First-principles data

TaRu2 (P63/mmc) by HISS+SOC => unit cell volume (6 atoms) 88.04 Å³, volume per atom 14.67 Å³
MgIn2TiO6 (R3) by PBEsol => cell volume V (hexagonal axes, 30 atoms) 341.0 Å³, volume per atom 11.37 Å³
Ag1 Cu1 F6 Na2 (P2_1/c) by r2SCAN => conventional cell volume 251.6 Å³, number of atoms in the cell 20
kyanite-type Al2GeO5 by r2SCAN => unit cell volume (32 atoms) 309.8 Å³
samarium sesquioxide (C2/m) by r2SCAN => unit cell volume 448.5 Å³, number of formula units Z 6
zirconium(IV) selenide (R-3m) by vdW-DF3-opt1 => unit cell volume (hexagonal axes) 230.4 Å³, number of formula units Z 3, volume per atom 25.60 Å³
Ir2NiAgAl8 (C222) by PBE => unit-cell volume 381.2 Å³, number of formula units Z 2, volume per atom 15.88 Å³
ordered Sn0.5Ge0.5S0.5Te0.5 (Cm) by PET-OMat-S (machine-learned potential) => cell volume 218.6 Å³, number of atoms in the cell 8
In3 P1 Sb2 (Pmm2) by r2SCAN => volume of the conventional unit cell (Z = 2) 381.9 Å³, volume per atom 31.83 Å³
Li1 Pd1 Pt4 Sb1 (P4/mmm) by TM => unit cell volume 113.0 Å³, number of formula units Z 1
In2AlGaN4 (P3m1) by PBEsol => conventional cell volume 105.4 Å³, number of atoms in the cell 8
In15 N16 Y1 (I-43m) by r2SCAN+rVV10 => cell volume (64 atoms) 1001 Å³
As3 Mg1 Pt4 Sr2 (P-4m2) by r2SCAN => unit cell volume 200.4 Å³, number of atoms in the cell 10
Hf4 Ni1 P1 (P4/mcc) by BEEF-vdW => cell volume V 215.9 Å³, number of atoms in the cell 12
Ge1 Ru2 Y2 (Immm) by r2SCAN => cell volume V (Z = 2) 198.9 Å³
Co3 Cu1 (P-6m2) by PBEsol => volume of the unit cell (4 atoms) 42.38 Å³